MgCdZn2Se3S (space group Cm)
functional: MACE-MPA-0+D3(BJ) (machine-learned potential)
volume of the unit cell (16 atoms): 385.6 Å³

Bi2NaO6Sb (space group Pbcn, No. 60)
functional: r²SCAN+rVV10
volume of the unit cell: 599.2 Å³
number of atoms in the cell: 40

YScCSe (space group P-3m1)
functional: r2SCAN
volume of the unit cell: 146.6 Å³
number of atoms in the cell: 8
volume per atom: 18.33 Å³

BeHgZnSe3 (space group Imm2)
functional: PET-OMAD-S (machine-learned potential)
volume of the unit cell: 267.4 Å³
number of formula units Z: 2

B2ScW (space group Amm2, No. 38)
functional: r2SCAN
volume of the unit cell (Z = 2): 91.19 Å³
volume per atom: 11.40 Å³

ZrAl5C6 (space group C2/m)
functional: PBE
volume of the unit cell (Z = 2): 250.6 Å³
volume per atom: 10.44 Å³

perovskite O3PbRu (space group Pnma, No. 62)
functional: r2SCAN
volume of the unit cell (Z = 4): 247.6 Å³

TiCrSb2 (space group P-3m1)
functional: PBEsol
volume of the unit cell (4 atoms): 80.94 Å³
volume per atom: 20.24 Å³

InNbS4 (space group R-3m, No. 166)
functional: PET-MAD-S 1.6 (machine-learned potential)
volume of the unit cell (hexagonal axes, Z = 3): 367.2 Å³
volume per atom: 20.40 Å³

Al2InN4Y (space group C2/m, No. 12)
functional: LDA
volume of the unit cell (16 atoms): 169.6 Å³

w-boron nitride
functional: PET-OMat-S (machine-learned potential)
volume of the unit cell (Z = 2): 23.85 Å³

PdSe (space group P63/mmc)
functional: r2SCAN
volume of the unit cell (Z = 2): 73.69 Å³

Li2NbO6Ta (space group R3, No. 146)
functional: PBE
volume of the unit cell (hexagonal axes): 326.2 Å³
number of atoms in the cell: 30

tin monocarbide (SnC) (space group P6_3mc, No. 186)
functional: PBE
volume of the unit cell: 134.1 Å³
number of atoms in the cell: 8

Ag6Al2GeO6 (space group P-31m, No. 162)
functional: r2SCAN
volume of the unit cell: 188.1 Å³
number of formula units Z: 1

GeI2SeSr4 (space group P2/m, No. 10)
functional: TM
volume of the unit cell (8 atoms): 285.1 Å³

Ir2LiTb2 (space group Immm, No. 71)
functional: r²SCAN+rVV10
volume of the unit cell (10 atoms): 195.4 Å³

K4SSe (space group R-3m)
functional: PBEsol
volume of the unit cell (hexagonal axes, 18 atoms): 619.7 Å³

Cu4Ru2Si (space group Cmc2_1, No. 36)
functional: r2SCAN
volume of the unit cell: 1700 Å³
number of formula units Z: 20

InO3Si (space group P-31m, No. 162)
functional: r2SCAN
volume of the unit cell (Z = 2): 133.4 Å³

AgGdOSe (space group P4/nmm, No. 129)
functional: SevenNet-l3i5 (machine-learned potential)
volume of the unit cell: 151.7 Å³
number of atoms in the cell: 8

HfTiNbN3 (space group P3m1)
functional: LDA
volume of the unit cell (Z = 1): 61.30 Å³

CaGeN2 (space group I-42d, No. 122)
functional: r2SCAN
volume of the unit cell: 210.1 Å³
number of formula units Z: 4

beta-GaSe (space group P63/mmc)
functional: r²SCAN+rVV10
volume of the unit cell: 196.6 Å³
number of atoms in the cell: 8